{"compound": "monoclinic Mn13Ga4Ge2Sb2O28", "space_group": "C2/m, monoclinic", "method": "r2SCAN+U", "unit cell volume (98 atoms) [Å³]": 1188}
{"compound": "rhombohedral Ge2BiSbSe5", "space_group": "R3m, rhombohedral", "method": "rVV10", "unit cell volume (hexagonal axes, 27 atoms) [Å³]": 744.4}
{"compound": "rhombohedral zinc sulfide", "space_group": "R-3m, rhombohedral", "method": "rVV10", "unit cell volume (hexagonal axes, Z = 6) [Å³]": 250.0, "volume per atom [Å³]": 20.83}
{"compound": "orthorhombic InNb8O14", "space_group": "Pbam, orthorhombic", "method": "r2SCAN", "unit cell volume [Å³]": 572.2, "number of formula units Z": 2}
{"compound": "trigonal NaLi2AcP2", "space_group": "P-3m1, trigonal", "method": "mBEEF", "unit cell volume [Å³]": 118.8, "number of formula units Z": 1}
{"compound": "tetragonal ordered Al0.5In0.5O", "space_group": "I4mm, tetragonal", "method": "MACE-MPA-0+D3(BJ) (machine-learned potential)", "unit cell volume [Å³]": 121.7, "number of atoms in the cell": 8, "volume per atom [Å³]": 15.22}
{"compound": "tetragonal HfSnO4", "space_group": "I-4m2, tetragonal", "method": "PBEsol", "unit cell volume (Z = 2) [Å³]": 167.1}
{"compound": "monoclinic IrCu2", "space_group": "C2/m, monoclinic", "method": "r2SCAN", "unit cell volume [Å³]": 150.6, "number of atoms in the cell": 12, "volume per atom [Å³]": 12.55}
{"compound": "B1 indium antimonide", "method": "PBEsol", "unit cell volume [Å³]": 220.1, "number of atoms in the cell": 8}
{"compound": "monoclinic Nb2CuRh", "space_group": "C2/m, monoclinic", "method": "r2SCAN", "unit cell volume (24 atoms) [Å³]": 364.5}
{"compound": "Ta5W4Pt", "space_group": "P4/mmm", "method": "PET-OMat-S (machine-learned potential)", "unit cell volume (Z = 1) [Å³]": 170.8, "volume per atom [Å³]": 17.08}
{"compound": "monoclinic Zn4Si3GeO12", "space_group": "Cm, monoclinic", "method": "rigid-ion Morse (force field)", "unit cell volume [Å³]": 503.3, "number of formula units Z": 2, "volume per atom [Å³]": 12.58}
{"compound": "orthorhombic BaMgPtGa2", "space_group": "Imm2, orthorhombic", "method": "r2SCAN", "unit cell volume [Å³]": 227.3, "number of formula units Z": 2}
{"compound": "monoclinic HfPtS4", "space_group": "C2/m, monoclinic", "method": "r2SCAN+D3(BJ)", "unit cell volume (Z = 2) [Å³]": 248.8}
{"compound": "orthorhombic ordered Sn0.25Ge0.75S", "space_group": "Pmmm, orthorhombic", "method": "PBEsol", "unit cell volume [Å³]": 161.8, "number of atoms in the cell": 8}
{"compound": "triclinic Ag2ScGaSSe3", "space_group": "P1, triclinic", "method": "HISS", "unit cell volume (Z = 1) [Å³]": 203.1}
{"compound": "monoclinic Ga7C", "space_group": "C2/m, monoclinic", "method": "r2SCAN", "unit cell volume (96 atoms) [Å³]": 1741}
{"compound": "orthorhombic BaCoF4", "space_group": "Cmc2_1, orthorhombic", "method": "RPBE", "unit cell volume (Z = 4) [Å³]": 396.7}
{"compound": "MoO3", "space_group": "Pm-3m", "method": "PET-OMAD-S (machine-learned potential)", "unit cell volume [Å³]": 54.48, "number of atoms in the cell": 4}
{"compound": "CdICl", "space_group": "P3m1", "method": "r2SCAN+rVV10", "unit cell volume (3 atoms) [Å³]": 90.45}
{"compound": "trigonal ordered In0.5Al0.5P", "space_group": "P3m1, trigonal", "method": "N12", "unit cell volume (4 atoms) [Å³]": 88.84}
{"compound": "tetragonal K2H2S", "space_group": "I4/mmm, tetragonal", "method": "r2SCAN", "unit cell volume [Å³]": 205.0, "number of atoms in the cell": 10}
{"compound": "orthorhombic TlGaO2", "space_group": "Ima2, orthorhombic", "method": "r2SCANh", "unit cell volume (Z = 4) [Å³]": 249.9, "volume per atom [Å³]": 15.62}
{"compound": "TiVO3", "space_group": "Pm-3m", "method": "r2SCAN", "remark": "not the ground state; doubtful", "unit cell volume [Å³]": 52.59, "number of formula units Z": 1}